Simulation summary

intermetallic CrFe$_{14}$Co (space group Cmmm, No. 65) by DFT-r2SCAN -> local magnetic moment on Cr -2.71 μ_B, local magnetic moment on Co 1.89 μ_B